Sn8SSe5Te2 (Pm, No. 6) by rev-vdW-DF2 -> unit cell volume 451.6 Å³, number of formula units Z 1
Sc8PSe3S3 (R-3m, No. 166) by r²SCAN -> unit cell volume (hexagonal axes) 893.7 Å³, number of atoms in the cell 45
ScTi3As2 (I4mm) by r²SCAN -> unit cell volume 202.1 Å³, number of formula units Z 2
MgZnPI (P3m1, No. 156) by MACE-MPA-0+D3(BJ) (machine-learned potential) -> unit cell volume 105.7 Å³, number of formula units Z 1, volume per atom 26.44 Å³
Rb2LiRhBr6 (P-3m1, No. 164) by HSE -> volume of the unit cell (10 atoms) 314.2 Å³, volume per atom 31.42 Å³
Pb4Sb2O (I4/mmm, No. 139) by MACE-MPA-0 (machine-learned potential) -> cell volume V 405.0 Å³, number of formula units Z 2, volume per atom 28.93 Å³
Ti2Nb4Ni9 (Cm) by HSE12 -> unit cell volume 390.5 Å³, number of atoms in the cell 30
Ag3C3N3TeS2 (Cm, No. 8) by HSE -> volume of the unit cell (24 atoms) 616.0 Å³
PbAl2 (P-3m1, No. 164) by GGA-PBE -> unit cell volume 68.77 Å³, number of atoms in the cell 3
AgSn (Pm-3m) by vdW-DF-C09 -> unit cell volume 43.24 Å³, number of atoms in the cell 2
ScTaN (P4/nmm, No. 129) by r²SCAN -> unit cell volume (12 atoms) 166.6 Å³
PtCu3 (I4/mmm, No. 139) by PET-OMat-S (machine-learned potential) -> volume of the conventional unit cell (16 atoms) 205.6 Å³, volume per atom 12.85 Å³